Computed values

Calculations on Na2PtO3 (Fddd) with r²SCAN yield an occupation n_5d per Pt atom of 7.7, a VBM-referenced center of mass of the occupied Pt 5d partial DOS of -3.60 eV, an occupation n_2p per O atom of 5.0 and a VBM-referenced center of mass of the occupied O 2p partial DOS of -3.28 eV.

Calculations on InGa7As8 (F-43m) with HSE yield a calculated band-gap energy of 1.06 eV.

With r²SCAN, we obtain for benitoite-type BaTiGe3O9 a powder d_eff of 0.11 pm/V, a max. d_SHG (all polarizations parallel) of 0.15 pm/V and a Miller coefficient of 0.007 pm/V.

With r²SCAN, we obtain for Pd2PtAg5 (Pbam) an EFG Vzz (Pd) of 1.35 ×10²¹ V/m², a ηQ(Pd) of 0.37, a Pd NQCC (absolute value) of 21.5 MHz and a highest pure quadrupole resonance frequency of palladium of 6.30 MHz.

With r2SCAN+SOC, we obtain for TiV3N4 (Pm-3m, #221) a V orbital magnetic moment (spin quantization axis along [111]) of -0.022 μ_B and a V orbital magnetic moment (spin quantization axis along [1 −1 0]) of -0.019 μ_B.

Calculations on Ag3SiS4 (Pmn21, #31) with r²SCAN yield an atomic volume of 21.6 A^3/atom.

Calculations on CsY2InS4 (P-6m2) with HSE yield a calculated direct band gap of 2.88 eV and a calculated electronic band gap Eg with SOC included of 2.22 eV.

With r²SCAN, we obtain for Y5MgZn4 (P4/mmm, #123) an EFG Vzz (Mg) of -0.20 ×10²¹ V/m², a ηQ(Mg) of 0.00, a Mg NQCC (absolute value) of 0.983 MHz and a highest pure quadrupole resonance frequency of magnesium of 0.295 MHz.

Calculations on the (110) C15 Laves phase CeIr2 surface (outermost layer half a layer of Ir, subsurface CeIr) with r²SCAN yield an isotropic part of the surface stress tensor (positive for tension) of 0.9 N/m.

Calculations on SrPtSn (C2/m, #12) with r²SCAN yield an occupation n_5d per Pt atom of 9.2, a band center ε_5d − EF of occupied Pt states of -3.36 eV, an occupation n_5s per Sn atom of 1.6, a band center ε_5s − EF of occupied Sn states of -7.52 eV, an occupation n_5p per Sn atom of 3.2 and a band center ε_5p − EF of occupied Sn states of -2.77 eV.

With r²SCAN, we obtain for NbNi2Zn3 (P4/mmm, #123) a shear modulus of elasticity of 54.1 GPa, a Young's modulus E of 146 GPa, a Poisson's coefficient ν of 0.35, a ρ_calc of 8.66 g cm⁻³, a bulk modulus of elasticity of 164 GPa and a universal elastic anisotropy (AU) of 6.6.

With r2SCAN+rVV10, we obtain for Tl3USn2S6 (C2/m, #12) a net spin moment of 0.00 μ_B/atom.

With DD-RSH-CAM, we obtain for F vacancy in BaSnF6 (R-3) a (+/0) defect level above the top of the valence band of 8.23 eV, a (+/0) defect level below the bottom of the conduction band of 3.56 eV, a (0/-) defect level above the top of the valence band of 8.57 eV and a (0/-) defect level below the bottom of the conduction band of 3.22 eV.

With HSE06+SOC, we obtain for marcasite-type RuSb2 (Pnnm, #58) an undoped conductivity σ along lattice vector c divided by scattering time τ at 300 K of 0.00011 ×10¹⁸ per Ω m s, an undoped conductivity σ along lattice vector c divided by scattering time τ at 600 K of 0.049 ×10¹⁸ per Ω m s and an undoped conductivity σ along lattice vector c divided by scattering time τ at 900 K of 0.55 ×10¹⁸ per Ω m s.

With PBEsol+SOC, we obtain for PtSbS (P213, #198) a plasma frequency ωp of 2.7 eV, a square root of the mean-square Fermi velocity of 0.34 ×10⁶ m/s, a D(EF) including both spins of 0.50 per eV per atom, an electron-phonon coupling parameter λep of 0.60, an electron–phonon transport coupling constant λtr of 0.57 and a phonon energy at which the cumulative transport electron-phonon coupling reaches half its total of 11 meV.

Calculations on Gd2W4O15 (P-1, #2) with r²SCAN yield a shear modulus of elasticity of 22.7 GPa, a Young's modulus E of 60.8 GPa, a Poisson's coefficient ν of 0.34, a ρ_calc of 6.86 g cm⁻³, a bulk modulus of elasticity of 57.8 GPa and a universal elastic anisotropy (AU) of 1.5.